Computed values

Task: estimate the DFT (r2SCAN) result for orthorhombic Cu₃Si [Pmmn].
Answer: optical dielectric constant (real part, 633 nm) -1.3 and Im(ε) at 633 nm 7.8

Task: estimate the r2SCAN+rVV10 with HSE06 band edges result for interstitial H in LaSb3Te6 [P21/m] (in the growth that favours it most).
Answer: formation energy (EF = Eg/2) 1.61 eV

Q: What does DFT (PBEsol) give for a neutral Mg vacancy in Mg6Y2Zr [P6/mmm] (27-atom cell, from the pure elements)?
A: The defect formation energy is 1.39 eV.

Task: estimate the rSCAN result for B2 PdCu [Pm3̄m].
Answer: avg. Fermi velocity vF 3.420 10⁵ m/s

Task: estimate the DFT (r2SCAN) result for orthorhombic Sc₃Zn₂Ga₃ [Cmcm].
Answer: fractional change in magnetic moment per fractional change in volume 0.44 and incompressibility K 89.6 GPa

Q: What does DFT (r2SCAN) give for monoclinic Ba₂B₆O₉(OH)₄ [P2₁]?
A: The formation energy per atom is -2.42 eV per atom.

Task: estimate the DFT (PBEsol) result for orthorhombic KBa₄O₅ [Immm].
Answer: volume per atom 20.2 Å^3/atom

Q: What does r2SCAN+rVV10 give for tetragonal BaGaN [P4/nmm]?
A: The volume per atom is 21.6 Å^3/atom.

Task: estimate the DFT (r2SCAN) result for monoclinic Y₂Au₂Ga₃ [C2/m].
Answer: density of states at the Fermi level 0.30 per eV per atom

Task: estimate the DFT (r2SCAN) result for tetragonal TiPdPb [P4̄].
Answer: net magnetic moment μ 0.00 μ_B/atom

Q: What does PET-OMat-S (machine-learned potential) give for rhombohedral LaCuGe₂ [R3̄m]?
A: The shear modulus (VRH average) is 26.77 GPa, the VRH Young's modulus is 72.15 GPa, the C11 is 126.5 GPa, the C12 is 62.35 GPa, the C13 is 53.76 GPa and the C33 is 118.9 GPa.

Task: estimate the DFT (r2SCAN) result for wadeite-type Rb₂TiSi₃O₉.
Answer: electron effective mass for density of states calculations 15 m_e, effective DOS Nc (T = 300 K) 1.4e+21 per cm³, energy difference between the first and second conduction bands 0.00 eV, effective hole mass 4.4 m_e, hole density-of-states effective mass 9.1 m_e and effective density of states in the valence band at 300 K 6.9e+20 per cm³

Q: What does DFT (r2SCAN) give for monoclinic Zr₃Ni₄Al₂ [C2/m]?
A: The elastic modulus c11 is 160 GPa, the elastic modulus c12 is 121 GPa, the elastic modulus c13 is 130 GPa, the elastic modulus c22 is 220 GPa, the elastic modulus c23 is 106 GPa and the elastic modulus c33 is 208 GPa.

Task: estimate the PET-MAD-S 1.6 (machine-learned potential) result for tetragonal Hf₂NbAg [P4/mmm].
Answer: C44 70.66 GPa and polycrystalline Poisson's ratio ν (Hill average) 0.348

Task: estimate the DFT (r2SCAN) result for orthorhombic Lu₂GaSi [Amm2].
Answer: net magnetic moment μ 0.00 μ_B/atom

Task: estimate the DFT (r2SCAN) result for orthorhombic Sc₂PtAuGa₄ [Amm2].
Answer: interband contribution to ε2 at 0.5 eV 30, interband contribution to ε2 at 0.75 eV 29, interband contribution to ε2 at 1 eV 28, interband contribution to ε2 at 1.25 eV 30, interband contribution to ε2 at 1.5 eV 28 and interband contribution to ε2 at 2 eV 25